Within r²SCAN, LuPd$_{2}$Ge (Pnma) is found to have a quadrupole coupling size (Pd) of 76.3 MHz, a highest NQR line (Pd) of 21.5 MHz, a field gradient Vzz (Ge) of 5.21 ×10²¹ V/m², a field gradient's asymmetry (Ge) of 0.45, a quadrupole coupling size (Ge) of 24.7 MHz and a highest NQR line (Ge) of 4.04 MHz.
Within r²SCAN, Nb2Ge (I4/mmm) is found to have an interband ε2 (0.5 eV) of 85, an interband ε2 (0.75 eV) of 50, an interband ε2 (1 eV) of 39, an interband ε2 (1.25 eV) of 30, an interband ε2 (1.5 eV) of 32 and an interband ε2 (2 eV) of 22.
A neutral Ba interstitial in matlockite-type BaFCl (P4/nmm) (24-atom cell, from the pure elements) was studied in DFT-LDA (remark: doubtful: it includes the strain energy of another functional's geometry), where its defect formation energy equals 5.0 eV.
Within HSEsol, Ba$_{3}$Sr$_{3}$As$_{4}$P$_{2}$ (P$\bar{6}$2m) is found to have a computed smallest direct gap of 1.258 eV.
Within r2SCAN+rVV10, ZrBr$_{2}$Cl$_{6}$ (C2/c) is found to have a distance to the next valence band of 0.26 eV.
LaV$_{2}$O$_{6}$(IO$_{3}$) (Pbcm) was studied in r2SCAN shifted to the HSE06 gap, where its refractive index at long wavelengths equals 2.07, its electronic permittivity equals 4.30, its refractive index at 589 nm equals 2.14, its birefringence at long wavelengths equals 0.074, its birefringence at 589 nm equals 0.076 and its Abbe number equals 22.
Within r2SCAN+rVV10, CoFeS2 (Aem2) is found to have an electron mass (along b) of 2.7 m_e, an electron mass (along c) of 5.7 m_e and an electron mass (along a) of 6.0 m_e.
Within r2SCAN + spin-orbit coupling, mobile electrons in Sr$_{2}$Ti$_{3}$O$_{8}$ (C2/m) is found to have a Seebeck coefficient at 900 K (doping 1e+18 per cm³) of -816 μV/K, a Seebeck coefficient at 900 K (doping 1e+19 per cm³) of -618 μV/K, a Seebeck coefficient at 900 K (doping 1e+20 per cm³) of -419 μV/K and a Seebeck coefficient at 900 K (doping 1e+21 per cm³) of -222 μV/K.
ZrPd$_{2}$O$_{6}$ (P$\bar{3}$1m) (ε_[1$\bar{1}$00] = +1%, uniaxial) was studied in r²SCAN, where its lowest optical phonon at the zone centre (negative if imaginary) equals 193.5 cm⁻¹, its mean electronic relative permittivity equals 8.821 and its long-wavelength refractive index (mean over directions) equals 2.970.
Au$_{6}$Sn$_{7}$Si$_{3}$P$_{12}$ (R3) (temperature: 600, bands: hse06, carriers: holes, doping: 19) was studied in phonons at Γ and the response to a field (r2SCAN+rVV10), where its static permittivity, as AMSET was given it equals 31.5 and its polar phonon's effective energy equals 10 meV.
Within HSE06 + spin-orbit coupling, valence-band holes in BiSiF$_{7}$ (P2$_{1}$) is found to have a highest power factor over relaxation time (300 K) of 8.7 ×10¹⁰ W/(m K² s), a highest power factor over relaxation time (600 K) of 17 ×10¹⁰ W/(m K² s) and a highest power factor over relaxation time (900 K) of 20 ×10¹⁰ W/(m K² s).
Within r2SCAN+rVV10, Y2BiTe (R-3m) is found to have a bulk modulus of 64 GPa.